Simulation summary

Within LDA, SnIn<sub>4</sub>Se<sub>7</sub> (P-3m1) is found to have a cell volume of 288.2 Å³ and a number of formula units Z of 1.

Within SevenNet-l3i5 (machine-learned potential), BeMg<sub>3</sub>Te<sub>2</sub>S<sub>2</sub> (Cm) is found to have a volume of the unit cell of 407.1 Å³ and a number of atoms in the cell of 16.

Within PBE, Y<sub>2</sub>B<sub>3</sub>C<sub>5</sub> (Amm2) is found to have a unit cell volume of 201.6 Å³ and a number of formula units Z of 2.

Within PET-OMat-S (machine-learned potential), AgAuAl (Cmmm) is found to have a cell volume of 200.8 Å³, a number of formula units Z of 4 and a volume per atom of 16.73 Å³.

Within r2SCAN+rVV10, Bi<sub>2</sub>In<sub>3</sub>OF<sub>13</sub> (P-1) is found to have a unit cell volume (Z = 2) of 487.2 Å³.

β-magnesium molybdate (C2/m) was studied in revPBE+D3 (remark: D3 may have made this false), where its volume of the unit cell equals 649.4 Å³, its number of formula units Z equals 8 and its volume per atom equals 13.53 Å³.

Within r2SCAN, Sr<sub>2</sub>TeO<sub>5</sub> (I4/mcm) is found to have a unit cell volume (32 atoms) of 508.8 Å³.

Within r2SCAN, Hf<sub>3</sub>Se<sub>4</sub> (P6<sub>3</sub>/m) is found to have a cell volume of 340.6 Å³, a number of formula units Z of 2 and a volume per atom of 24.33 Å³.

Within r2SCAN, V<sub>2</sub>CuGe (Ama2) is found to have a unit-cell volume (16 atoms) of 211.3 Å³.

Within r2SCAN+D3(BJ), C<sub>2</sub>H<sub>6</sub>Cl<sub>5</sub>TaS (Cmc2<sub>1</sub>) is found to have a cell volume V of 1024 Å³ and a number of formula units Z of 4.

Co<sub>3</sub>NiSi<sub>8</sub> (R-3m) was studied in GFN1-xTB (tight binding), where its unit cell volume (hexagonal axes, 36 atoms) equals 500.9 Å³ and its volume per atom equals 13.91 Å³.

Within r2SCAN+rVV10, In3GaN4 (I-42m) is found to have a unit cell volume (16 atoms) of 229.1 Å³.

hexagonal La2O3 (P-3m1) was studied in HSE06, where its volume of the conventional unit cell equals 81.49 Å³ and its number of formula units Z equals 1.

double perovskite Ca<sub>2</sub>TiSiO<sub>6</sub> was studied in r2SCANh, where its unit cell volume (Z = 4) equals 404.0 Å³.

Bi<sub>3</sub>InTe<sub>6</sub> (Cm) was studied in r2SCAN+rVV10, where its unit cell volume equals 682.4 Å³ and its number of atoms in the cell equals 20.

Nb<sub>4</sub>Zn<sub>3</sub>In<sub>6</sub>Si<sub>3</sub> (Pmm2) was studied in PBEsol, where its volume of the conventional unit cell equals 278.0 Å³ and its number of atoms in the cell equals 16.

GaB<sub>2</sub>N<sub>2</sub>P (P3m1) was studied in MACE-MPA-0 (machine-learned potential), where its volume of the conventional unit cell equals 57.87 Å³, its number of atoms in the cell equals 6 and its volume per atom equals 9.645 Å³.

Within r2SCAN, Al8 Mn4 Y1 (I4/mmm, #139) is found to have a volume of the conventional unit cell (Z = 2) of 402.2 Å³ and a volume per atom of 15.47 Å³.

Within PBEsol, tantalum phosphide (I4<sub>1</sub>md) is found to have a conventional cell volume (Z = 4) of 123.7 Å³.

Within r2SCAN+rVV10, RbInTe2 (I4/mcm) is found to have a unit cell volume (16 atoms) of 574.6 Å³.

Within PBEsol, Zr<sub>6</sub>GaGe (P-6m2) is found to have a unit cell volume (Z = 1) of 158.4 Å³.

Within PBEsol, MoNiCu2 (P4mm) is found to have a unit cell volume of 48.23 Å³, a number of formula units Z of 1 and a volume per atom of 12.06 Å³.

HfWTiO<sub>6</sub> (Imm2) was studied in PBE, where its unit cell volume equals 184.3 Å³, its number of atoms in the cell equals 18 and its volume per atom equals 10.24 Å³.

BiHf<sub>15</sub>Ti<sub>7</sub>IrO<sub>48</sub> (Cmm2) was studied in r2SCANh, where its unit cell volume equals 1702 Å³ and its number of formula units Z equals 2.

SrCa<sub>3</sub>Ni<sub>4</sub>C<sub>4</sub> (I-42m) was studied in PET-OMat-S (machine-learned potential), where its volume of the conventional unit cell equals 397.4 Å³, its number of formula units Z equals 2 and its volume per atom equals 16.56 Å³.

Within PET-MAD-S 1.6 (machine-learned potential), Mg<sub>2</sub>Cd<sub>4</sub>Te<sub>5</sub>S (Cm) is found to have a volume of the conventional unit cell of 783.5 Å³ and a number of formula units Z of 2.

Within r2SCAN, MnN (C2) is found to have a cell volume V (116 atoms) of 1088 Å³.

Within r2SCAN+rVV10, InGa<sub>3</sub>Se<sub>4</sub> (P6<sub>3</sub>mc) is found to have a conventional cell volume (16 atoms) of 411.2 Å³.

Within r2SCAN, Fe<sub>2</sub>NiIr (P4/mmm) is found to have a conventional cell volume of 50.32 Å³, a number of formula units Z of 1 and a volume per atom of 12.58 Å³.

Within PBEsol, TaNb<sub>2</sub>V<sub>2</sub>N<sub>5</sub> (P3m1) is found to have a cell volume V of 97.91 Å³ and a number of atoms in the cell of 10.

Within PBE+U, Sr<sub>2</sub>IrMnO<sub>6</sub> (P2<sub>1</sub>/c) is found to have a unit cell volume of 261.4 Å³, a number of atoms in the cell of 20 and a volume per atom of 13.07 Å³.

SrLa2Ni3Sn3 (C2/m) was studied in r2SCAN, where its conventional cell volume equals 860.0 Å³ and its number of atoms in the cell equals 36.